Computed values

Compound	Space group	Theory	Unit cell volume (18 atoms) [Å³]
Ti5Pb3O	P63/mcm	r2SCAN meta-GGA	315.7